Q: What does r2SCAN+U give for MoSiO4 (space group Cc)?
A: The magnetic moment per formula unit is 0.00 μB.

Task: estimate the r2SCAN+U+rVV10 result for KCoAlCl6 (potassium cobalt aluminum chloride) (space group #5).
Answer: net magnetic moment 0.00 μB per formula unit

Q: What does DFT-r2SCAN give for MnVO3 (manganese vanadium oxide) (space group #161) (remark: doubtful: two programs disagree under PBEsol; other calculations of this phase find no net moment)?
A: The total magnetic moment is 6.0 μB per formula unit.

Task: estimate the DFT-PBEsol result for intermetallic MnFePt6 (space group #225) (remark: not the ground state).
Answer: net magnetic moment 8.62 μB per formula unit

Task: estimate the BEEF-vdW result for intermetallic Ni4Pd3 (space group #139) (remark: another spin order may be lower).
Answer: net magnetisation per formula unit 3.53 μB

Q: What does DFT-r2SCAN give for WMoI4 (tungsten molybdenum iodide) (space group #36)?
A: The magnetic moment is 0.00 μB per formula unit.

Task: estimate the HSEsol result for LiScP2Se6 (space group #163).
Answer: net magnetic moment 0.00 μB/formula unit

Q: What does DFT-r2SCAN give for RuP3 (ruthenium phosphide) (space group #2)?
A: The total spin moment per formula unit is 0.00 μB.

Task: estimate the DFT-r2SCAN result for MgAl6GeP8 (space group #6).
Answer: net moment per formula unit 0.00 μB

Task: estimate the DFT-r2SCAN result for Co7Zn (space group Fm-3m).
Answer: total magnetic moment 12.51 μB/formula unit

Q: What does PBE+U give for Cs2CuMnF6 (cesium copper manganese fluoride) (space group #160) (remark: another spin order may be lower)?
A: The magnetic moment per formula unit is 1.0 μB.

Q: What does r2SCANh give for Ca2AlVO6 (calcium aluminum vanadium oxide) (space group #9)?
A: The magnetic moment is 0.00 μB/formula unit.

Q: What does DFT-r2SCAN give for CrVNbN3 (chromium vanadium niobium nitride) (space group #107) (remark: another spin order may be lower)?
A: The net moment per formula unit is 4.23 μB.

Q: What does DFT-PBEsol give for CaHf23N12 (calcium hafnium nitride) (space group #25)?
A: The net magnetic moment is 0.00 μB per formula unit.

Task: estimate the DFT-r2SCAN result for Ni3SnGe (nickel tin germanide) (space group #51).
Answer: net moment 0.00 μB/formula unit

Task: estimate the DFT-r2SCAN result for LuNiPH (space group #129).
Answer: net moment per formula unit 0.00 μB

Task: estimate the DFT-r2SCAN result for Rh3InC (rhodium indium carbide) (space group #221).
Answer: net magnetic moment 0.00 μB per formula unit

Task: estimate the r2SCAN+rVV10 result for Cs2PaI6 (cesium protactinium iodide) (space group #225).
Answer: magnetic moment 0.00 μB/formula unit

Task: estimate the DFT-r2SCAN result for Mn5SiC (space group #63).
Answer: magnetic moment 5.34 μB per formula unit

Q: What does r2SCAN+rVV10 give for KNaAl2Sb8 (space group P21/m)?
A: The magnetic moment is 0.00 μB per formula unit.

Task: estimate the DFT-r2SCAN result for TiSTe (space group #187).
Answer: net magnetic moment 0.08 μB per formula unit

Q: What does HSE06+D3 give for Bi2SnTe4 (bismuth tin telluride) (space group #166)?
A: The total spin moment per formula unit is 0.00 μB.

Q: What does DFT-PBEsol give for Sc5NiN6 (scandium nickel nitride) (space group #164) (remark: another spin order may be lower)?
A: The magnetic moment is 0.96 μB per formula unit.

Task: estimate the HISS result for iron disilicide (FeSi2) (space group #139) (remark: another spin order may be lower).
Answer: magnetic moment 1.97 μB/formula unit

Q: What does DFT-r2SCAN give for Na4AuSb2 (sodium gold antimonide) (space group #166)?
A: The total spin moment is 0.00 μB/formula unit.

Task: estimate the DFT-HSE06 result for PbFCl-type lanthanum fluoride selenide.
Answer: magnetic moment per formula unit 0.00 μB

Task: estimate the PW91 result for intermetallic FeCoNi (space group #156) (remark: another spin order may be lower).
Answer: net moment 4.61 μB/formula unit

Task: estimate the DFT-r2SCAN result for intermetallic LuIrIn (space group #189).
Answer: magnetic moment per formula unit 0.00 μB

Task: estimate the DFT-r2SCAN result for Sn3Mo15Se19 (space group P21/m).
Answer: total spin moment 0.00 μB/formula unit

Task: estimate the HSEsol result for CoPd5 (space group P-62m).
Answer: net moment 4.04 μB/formula unit

Task: estimate the DFT-r2SCAN result for Mn4Pd3Ni (space group I4/mmm) (remark: another spin order may be lower).
Answer: magnetic moment 18.41 μB/formula unit

Q: What does DFT-r2SCAN give for SrCrCoPdP3 (space group #12)?
A: The total spin moment is 0.00 μB/formula unit.